{"formula": "RbZr2(PO4)3", "sg": "R-3c", "case": "Al on Zr's site", "xc": "r²SCAN with HSE06 band edges", "remark": "further charges may be stable", "E_ZPL (electron capture, initial charge 0) [eV]": 4.59, "relaxation energy for electron capture in charge state 0 [eV]": 1.58, "average phonon energy for electron capture in charge state 0 [meV]": 87, "HR factor S, lower limit (e⁻ capture, charge state 0)": 18.0, "configuration-coordinate crossing-point barrier for electron capture by the 0 charge state [eV]": 1.44, "emission peak energy for radiative electron capture in charge state 0 [eV]": 3.02}
{"formula": "tetragonal Rb2NaHoF6", "sg": "I4/m", "case": "Mg-for-Na substitution (Mg_Na)", "xc": "r²SCAN with HSE06 band edges", "remark": "further charges may be stable", "ZPL (h⁺ capture at q = 0) [eV]": 8.10, "Franck–Condon shift for hole capture at charge 0 [eV]": 1.68, "avg. phonon energy (h⁺ capture at q = 0) [meV]": 32, "S (Huang–Rhys, lower bound) for h⁺ capture at q = 0": 51.7, "classical energy barrier for hole capture by multiphonon emission at charge 0 [eV]": 6.14, "emission peak energy for radiative hole capture in charge state 0 [eV]": 6.42}
{"formula": "monoclinic LaVO4", "sg": "P2_1/c", "case": "N-for-O substitution (N_O), site multiplicity 4, Wyckoff letter e, coordinates 0.34 0.61 0.02", "xc": "r²SCAN with HSE06 band edges", "remark": "further charges may be stable", "E_ZPL (electron capture, initial charge 0) [eV]": 3.16, "relaxation energy for electron capture in charge state 0 [eV]": 1.13, "average phonon energy for electron capture in charge state 0 [meV]": 66, "HR factor S, lower limit (e⁻ capture, charge state 0)": 17.1, "configuration-coordinate crossing-point barrier for electron capture by the 0 charge state [eV]": 0.91, "emission peak energy for radiative electron capture in charge state 0 [eV]": 2.03}
{"formula": "wurtzite ZnS", "sg": "P63mc", "case": "interstitial Zn", "xc": "HSE06", "remark": "further charges may be stable", "ZPL (h⁺ capture at q = +1) [eV]": 1.99, "Franck–Condon shift for hole capture at charge +1 [eV]": 0.58, "avg. phonon energy (h⁺ capture at q = +1) [meV]": 34, "S (Huang–Rhys, lower bound) for h⁺ capture at q = +1": 17.2, "classical energy barrier for hole capture by multiphonon emission at charge +1 [eV]": 0.86, "emission peak energy for radiative hole capture in charge state +1 [eV]": 1.41}
{"formula": "O1-NiO2", "case": "C-for-O substitution (C_O)", "xc": "r²SCAN+rVV10 with HSE06 band edges", "remark": "further charges may be stable", "ZPL (h⁺ capture at q = -1) [eV]": 1.80, "Franck–Condon shift for hole capture at charge -1 [eV]": 0.21, "avg. phonon energy (h⁺ capture at q = -1) [meV]": 62, "S (Huang–Rhys, lower bound) for h⁺ capture at q = -1": 3.4, "classical energy barrier for hole capture by multiphonon emission at charge -1 [eV]": 3.04, "emission peak energy for radiative hole capture in charge state -1 [eV]": 1.59}
{"formula": "alpha-AlF3", "sg": "R-3c", "case": "Ti on Al's site", "xc": "HSE06", "E_ZPL (electron capture, initial charge +1) [eV]": 5.72, "relaxation energy for electron capture in charge state +1 [eV]": 1.64, "average phonon energy for electron capture in charge state +1 [meV]": 87, "HR factor S, lower limit (e⁻ capture, charge state +1)": 18.8, "configuration-coordinate crossing-point barrier for electron capture by the +1 charge state [eV]": 2.53, "emission peak energy for radiative electron capture in charge state +1 [eV]": 4.08}
{"formula": "cubic Ca6SnO8", "sg": "Fm-3m", "case": "Cl-for-O substitution (Cl_O), site multiplicity 24, Wyckoff letter e, coordinates 0.22 0 0", "xc": "r²SCAN with HSE06 band edges", "remark": "further charges may be stable", "ZPL (h⁺ capture at q = -1) [eV]": 3.74, "Franck–Condon shift for hole capture at charge -1 [eV]": 1.21, "avg. phonon energy (h⁺ capture at q = -1) [meV]": 46, "S (Huang–Rhys, lower bound) for h⁺ capture at q = -1": 26.1, "classical energy barrier for hole capture by multiphonon emission at charge -1 [eV]": 1.33, "emission peak energy for radiative hole capture in charge state -1 [eV]": 2.53}
{"formula": "2H-WSe2", "sg": "P6_3/mmc", "case": "Co interstitial (Co_i)", "xc": "HSE06", "ZPL (h⁺ capture at q = 0) [eV]": 1.25, "Franck–Condon shift for hole capture at charge 0 [eV]": 0.22, "avg. phonon energy (h⁺ capture at q = 0) [meV]": 23, "S (Huang–Rhys, lower bound) for h⁺ capture at q = 0": 9.8, "classical energy barrier for hole capture by multiphonon emission at charge 0 [eV]": 1.20, "emission peak energy for radiative hole capture in charge state 0 [eV]": 1.03}
{"formula": "LiGaSi2O6 clinopyroxene", "sg": "C2/c", "case": "Ga-on-Li antisite defect (Ga_Li)", "xc": "r²SCAN with HSE06 band edges", "remark": "further charges may be stable; The perfect crystal gains by a distortion that a defect or a carrier set off in another calculation, so it is probably unstable at 0 K, and these numbers are for the undistorted form", "ZPL (h⁺ capture at q = +1) [eV]": 3.73, "Franck–Condon shift for hole capture at charge +1 [eV]": 1.52, "avg. phonon energy (h⁺ capture at q = +1) [meV]": 64, "S (Huang–Rhys, lower bound) for h⁺ capture at q = +1": 23.8, "classical energy barrier for hole capture by multiphonon emission at charge +1 [eV]": 0.80, "emission peak energy for radiative hole capture in charge state +1 [eV]": 2.21}
{"formula": "wurtzite AlN", "case": "C-for-Al substitution (C_Al)", "xc": "r²SCAN with HSE06 band edges", "ZPL (h⁺ capture at q = 0) [eV]": 3.89, "Franck–Condon shift for hole capture at charge 0 [eV]": 1.27, "avg. phonon energy (h⁺ capture at q = 0) [meV]": 72, "S (Huang–Rhys, lower bound) for h⁺ capture at q = 0": 17.6, "classical energy barrier for hole capture by multiphonon emission at charge 0 [eV]": 1.35, "emission peak energy for radiative hole capture in charge state 0 [eV]": 2.62}
{"formula": "MgTa2O6", "sg": "Pbcn", "case": "Al on Mg's site", "xc": "r²SCAN with HSE06 band edges", "remark": "further charges may be stable", "ZPL (h⁺ capture at q = 0) [eV]": 4.82, "Franck–Condon shift for hole capture at charge 0 [eV]": 1.09, "avg. phonon energy (h⁺ capture at q = 0) [meV]": 72, "S (Huang–Rhys, lower bound) for h⁺ capture at q = 0": 15.1, "classical energy barrier for hole capture by multiphonon emission at charge 0 [eV]": 3.18, "emission peak energy for radiative hole capture in charge state 0 [eV]": 3.73}
{"formula": "orthorhombic Cd2ZnSe2S", "sg": "Cmc2_1", "case": "S vacancy defect (Vac_S)", "xc": "r²SCAN+rVV10 with HSE06 band edges", "remark": "further charges may be stable", "ZPL (h⁺ capture at q = +1) [eV]": 1.18, "Franck–Condon shift for hole capture at charge +1 [eV]": 1.10, "avg. phonon energy (h⁺ capture at q = +1) [meV]": 9, "S (Huang–Rhys, lower bound) for h⁺ capture at q = +1": 123.2, "classical energy barrier for hole capture by multiphonon emission at charge +1 [eV]": 0.00}
{"formula": "zinc-blende GaP", "sg": "F-43m", "case": "P-on-Ga antisite defect (P_Ga)", "xc": "HSE06", "E_ZPL (electron capture, initial charge +2) [eV]": 1.21, "relaxation energy for electron capture in charge state +2 [eV]": 0.30, "average phonon energy for electron capture in charge state +2 [meV]": 33, "HR factor S, lower limit (e⁻ capture, charge state +2)": 8.9, "configuration-coordinate crossing-point barrier for electron capture by the +2 charge state [eV]": 0.71, "emission peak energy for radiative electron capture in charge state +2 [eV]": 0.92}
{"formula": "cubic Cs2GeCl6", "sg": "Fm-3m", "case": "O-for-Cl substitution (O_Cl)", "xc": "r²SCAN+rVV10 with HSE06 band edges", "ZPL (h⁺ capture at q = -1) [eV]": 2.40, "Franck–Condon shift for hole capture at charge -1 [eV]": 1.00, "avg. phonon energy (h⁺ capture at q = -1) [meV]": 35, "S (Huang–Rhys, lower bound) for h⁺ capture at q = -1": 28.1, "classical energy barrier for hole capture by multiphonon emission at charge -1 [eV]": 0.49, "emission peak energy for radiative hole capture in charge state -1 [eV]": 1.40}
{"formula": "herzenbergite (SnS)", "case": "native S interstitial (S_i)", "xc": "r²SCAN+rVV10 with HSE06 band edges", "remark": "further charges may be stable", "ZPL (h⁺ capture at q = -2) [eV]": 0.77, "Franck–Condon shift for hole capture at charge -2 [eV]": 0.43, "avg. phonon energy (h⁺ capture at q = -2) [meV]": 12, "S (Huang–Rhys, lower bound) for h⁺ capture at q = -2": 34.9, "classical energy barrier for hole capture by multiphonon emission at charge -2 [eV]": 0.07}
{"formula": "monoclinic CdZn2Te3", "sg": "Cc", "case": "Te vacancy defect (Vac_Te), site 4a: 0.13 0.26 0.87", "xc": "r²SCAN+rVV10 with HSE06 band edges", "remark": "further charges may be stable", "ZPL (h⁺ capture at q = +1) [eV]": 1.16, "Franck–Condon shift for hole capture at charge +1 [eV]": 0.96, "avg. phonon energy (h⁺ capture at q = +1) [meV]": 9, "S (Huang–Rhys, lower bound) for h⁺ capture at q = +1": 111.4, "classical energy barrier for hole capture by multiphonon emission at charge +1 [eV]": 0.01}
{"formula": "defect chalcopyrite ZnAl2Se4", "case": "Se vacancy defect (Vac_Se)", "xc": "r²SCAN with HSE06 band edges", "E_ZPL (electron capture, initial charge +2) [eV]": 1.74, "relaxation energy for electron capture in charge state +2 [eV]": 1.01, "average phonon energy for electron capture in charge state +2 [meV]": 12, "HR factor S, lower limit (e⁻ capture, charge state +2)": 87.3, "configuration-coordinate crossing-point barrier for electron capture by the +2 charge state [eV]": 0.13, "emission peak energy for radiative electron capture in charge state +2 [eV]": 0.73}
{"formula": "cubic Ba4Sb6O19", "sg": "I23", "case": "Mo-for-Sb substitution (Mo_Sb)", "xc": "r²SCAN with HSE06 band edges", "ZPL (h⁺ capture at q = 0) [eV]": 1.65, "Franck–Condon shift for hole capture at charge 0 [eV]": 0.80, "avg. phonon energy (h⁺ capture at q = 0) [meV]": 79, "S (Huang–Rhys, lower bound) for h⁺ capture at q = 0": 10.1, "classical energy barrier for hole capture by multiphonon emission at charge 0 [eV]": 0.23, "emission peak energy for radiative hole capture in charge state 0 [eV]": 0.85}
{"formula": "tetragonal ZnBr2", "sg": "I4_1/acd", "case": "Nd-for-Zn substitution (Nd_Zn)", "xc": "r²SCAN+rVV10 with HSE06 band edges", "ZPL (h⁺ capture at q = 0) [eV]": 3.52, "Franck–Condon shift for hole capture at charge 0 [eV]": 1.08, "avg. phonon energy (h⁺ capture at q = 0) [meV]": 17, "S (Huang–Rhys, lower bound) for h⁺ capture at q = 0": 62.0, "classical energy barrier for hole capture by multiphonon emission at charge 0 [eV]": 1.38, "emission peak energy for radiative hole capture in charge state 0 [eV]": 2.44}
{"formula": "skippenite (Bi2TeSe2)", "case": "Se-on-Bi antisite defect (Se_Bi)", "xc": "r²SCAN+rVV10 with HSE06 band edges", "ZPL (h⁺ capture at q = 0) [eV]": 0.63, "Franck–Condon shift for hole capture at charge 0 [eV]": 0.48, "avg. phonon energy (h⁺ capture at q = 0) [meV]": 10, "S (Huang–Rhys, lower bound) for h⁺ capture at q = 0": 47.1, "classical energy barrier for hole capture by multiphonon emission at charge 0 [eV]": 0.01}
{"formula": "SrMg3SiN4", "sg": "I41/a", "case": "Sr on Mg's site, site 16f at 0.03 0.4 0.06", "xc": "r²SCAN with HSE06 band edges", "E_ZPL (electron capture, initial charge +1) [eV]": 2.96, "relaxation energy for electron capture in charge state +1 [eV]": 0.83, "average phonon energy for electron capture in charge state +1 [meV]": 68, "HR factor S, lower limit (e⁻ capture, charge state +1)": 12.3, "configuration-coordinate crossing-point barrier for electron capture by the +1 charge state [eV]": 1.35, "emission peak energy for radiative electron capture in charge state +1 [eV]": 2.12}
{"formula": "monoclinic AgAuO2", "sg": "P2_1/c", "case": "Ag-on-Au antisite defect (Ag_Au)", "xc": "r²SCAN with HSE06 band edges", "remark": "further charges may be stable", "ZPL (h⁺ capture at q = -1) [eV]": 1.44, "Franck–Condon shift for hole capture at charge -1 [eV]": 0.16, "avg. phonon energy (h⁺ capture at q = -1) [meV]": 48, "S (Huang–Rhys, lower bound) for h⁺ capture at q = -1": 3.2, "classical energy barrier for hole capture by multiphonon emission at charge -1 [eV]": 2.66, "emission peak energy for radiative hole capture in charge state -1 [eV]": 1.29}
{"formula": "high-pressure clinoenstatite (MgSiO3)", "case": "Co-for-Mg substitution (Co_Mg), site multiplicity 4, Wyckoff letter e, coordinates 0 0.1 0.25", "xc": "r²SCAN with HSE06 band edges", "ZPL (h⁺ capture at q = -1) [eV]": 5.59, "Franck–Condon shift for hole capture at charge -1 [eV]": 1.03, "avg. phonon energy (h⁺ capture at q = -1) [meV]": 86, "S (Huang–Rhys, lower bound) for h⁺ capture at q = -1": 12.0, "classical energy barrier for hole capture by multiphonon emission at charge -1 [eV]": 5.02, "emission peak energy for radiative hole capture in charge state -1 [eV]": 4.55}
{"formula": "monoclinic Ag2PO3F", "sg": "C2/c", "case": "Ag vacancy defect (Vac_Ag), site 4a: 0 0 0", "xc": "r²SCAN with HSE06 band edges", "remark": "further charges may be stable", "E_ZPL (electron capture, initial charge 0) [eV]": 1.40, "relaxation energy for electron capture in charge state 0 [eV]": 0.80, "average phonon energy for electron capture in charge state 0 [meV]": 55, "configuration-coordinate crossing-point barrier for electron capture by the 0 charge state [eV]": 0.11, "emission peak energy for radiative electron capture in charge state 0 [eV]": 0.60, "full width at half maximum of the emission band at room temperature for electron capture at charge 0 [eV]": 0.56}
{"formula": "MgHgSe2", "sg": "P3m1", "case": "Se on Hg's site", "xc": "r²SCAN+rVV10 with HSE06 band edges", "remark": "further charges may be stable", "E_ZPL (electron capture, initial charge +1) [eV]": 0.67, "relaxation energy for electron capture in charge state +1 [eV]": 0.46, "average phonon energy for electron capture in charge state +1 [meV]": 20, "HR factor S, lower limit (e⁻ capture, charge state +1)": 23.0, "configuration-coordinate crossing-point barrier for electron capture by the +1 charge state [eV]": 0.02}
{"formula": "lithium niobate-type ZnGeO3", "case": "N-for-O substitution (N_O)", "xc": "r²SCAN with HSE06 band edges", "ZPL (h⁺ capture at q = -1) [eV]": 2.24}
{"formula": "thortveitite-type Zn2P2O7", "case": "C-for-O substitution (C_O), Wyckoff site 2c, atomic coordinates 0, 0, 0.5", "xc": "r²SCAN with HSE06 band edges", "ZPL (h⁺ capture at q = -2) [eV]": 3.38, "Franck–Condon shift for hole capture at charge -2 [eV]": 1.36, "avg. phonon energy (h⁺ capture at q = -2) [meV]": 64, "classical energy barrier for hole capture by multiphonon emission at charge -2 [eV]": 0.74, "emission peak energy for radiative hole capture in charge state -2 [eV]": 2.01, "emission linewidth at room temperature for hole capture by the -2 charge state [eV]": 0.76}
{"formula": "trigonal ordered MoSe1.5S0.5", "sg": "P3m1", "case": "S-on-Mo antisite defect (S_Mo), site 1a: 0 0 0", "xc": "r²SCAN+rVV10 with HSE06 band edges", "remark": "further charges may be stable", "ZPL (h⁺ capture at q = -1) [eV]": 0.71, "Franck–Condon shift for hole capture at charge -1 [eV]": 0.03, "emission peak energy for radiative hole capture in charge state -1 [eV]": 0.68, "emission linewidth at room temperature for hole capture by the -1 charge state [eV]": 0.09}
{"formula": "tetragonal Ta4Co5As5", "sg": "I-4", "case": "P-for-As substitution (P_As), at (x, y, z) = (0.09, 0.21, 0.75), Wyckoff 8g", "xc": "r²SCAN with HSE06 band edges", "E_ZPL (electron capture, initial charge +1) [eV]": 1.15, "relaxation energy for electron capture in charge state +1 [eV]": 0.33, "average phonon energy for electron capture in charge state +1 [meV]": 29, "HR factor S, lower limit (e⁻ capture, charge state +1)": 11.5, "configuration-coordinate crossing-point barrier for electron capture by the +1 charge state [eV]": 0.52, "emission peak energy for radiative electron capture in charge state +1 [eV]": 0.82}
{"formula": "rutile MgF2", "sg": "P42/mnm", "case": "S on F's site", "xc": "r²SCAN with HSE06 band edges", "remark": "further charges may be stable", "ZPL (h⁺ capture at q = -1) [eV]": 5.70, "avg. phonon energy (h⁺ capture at q = -1) [meV]": 58}
{"formula": "tetragonal Al2TeSe2", "sg": "I4_1md", "case": "F-for-Se substitution (F_Se)", "xc": "r²SCAN+rVV10 with HSE06 band edges", "E_ZPL (electron capture, initial charge 0) [eV]": 1.81, "relaxation energy for electron capture in charge state 0 [eV]": 1.56}
{"formula": "tetragonal Ba4Zr3O10", "sg": "I4/mmm", "case": "Zr-on-Ba antisite defect (Zr_Ba), site multiplicity 4, Wyckoff letter e, coordinates 0 0 0.3", "xc": "r²SCAN with HSE06 band edges", "remark": "further charges may be stable", "ZPL (h⁺ capture at q = 0) [eV]": 4.51, "Franck–Condon shift for hole capture at charge 0 [eV]": 0.81, "avg. phonon energy (h⁺ capture at q = 0) [meV]": 51, "S (Huang–Rhys, lower bound) for h⁺ capture at q = 0": 16.0, "classical energy barrier for hole capture by multiphonon emission at charge 0 [eV]": 4.19, "emission peak energy for radiative hole capture in charge state 0 [eV]": 3.69}